Au5Y6 (#71) | r²SCAN | E_hull: 80 meV per atom | E_coh: 4.61 eV per atom | electronic density of states at the Fermi level N(EF): 0.66 per eV per atom | unenhanced Sommerfeld coefficient γ: 17.3 mJ/(mol K²) | mass density: 9.27 g/cm³ | formation energy E_f calculated with spin–orbit coupling (SOC): -0.843 eV per atom
CFeSr (#129) | r2SCAN+rVV10 | E_hull: 168 meV per atom | E_coh: 4.80 eV per atom | electronic density of states at the Fermi level N(EF): 0.25 per eV per atom | unenhanced Sommerfeld coefficient γ: 1.80 mJ/(mol K²) | mass density: 4.75 g/cm³
SiTi2 (#189) | r²SCAN | E_hull: 1 meV per atom | E_coh: 5.39 eV per atom | electronic density of states at the Fermi level N(EF): 0.47 per eV per atom | unenhanced Sommerfeld coefficient γ: 3.33 mJ/(mol K²) | mass density: 4.38 g/cm³
Ga3Nb10Sn3 (#42) | r²SCAN | E_hull: 7 meV per atom | E_coh: 5.50 eV per atom | electronic density of states at the Fermi level N(EF): 0.65 per eV per atom | unenhanced Sommerfeld coefficient γ: 24.5 mJ/(mol K²) | mass density: 8.62 g/cm³ | formation energy E_f calculated with spin–orbit coupling (SOC): -0.335 eV per atom
BaNi5Sn2 (Immm) | r²SCAN | E_hull: 260 meV per atom | E_coh: 4.00 eV per atom | electronic density of states at the Fermi level N(EF): 0.93 per eV per atom | unenhanced Sommerfeld coefficient γ: 17.52 mJ/(mol K²) | mass density: 7.96 g/cm³ | formation energy E_f calculated with spin–orbit coupling (SOC): -0.020 eV per atom
LaScAgIn (F-43m) | r²SCAN | E_hull: 81 meV per atom | E_coh: 3.69 eV per atom | electronic density of states at the Fermi level N(EF): 0.79 per eV per atom | unenhanced Sommerfeld coefficient γ: 7.44 mJ/(mol K²) | mass density: 6.55 g/cm³
CoLaP2Rh (#119) | r²SCAN | E_hull: 43 meV per atom | E_coh: 5.25 eV per atom | electronic density of states at the Fermi level N(EF): 0.49 per eV per atom | unenhanced Sommerfeld coefficient γ: 5.75 mJ/(mol K²) | mass density: 7.04 g/cm³
Co2GaIn2Sc5 (#127) | r²SCAN | E_hull: 119 meV per atom | E_coh: 4.12 eV per atom | electronic density of states at the Fermi level N(EF): 0.57 per eV per atom | unenhanced Sommerfeld coefficient γ: 13.4 mJ/(mol K²) | mass density: 5.48 g/cm³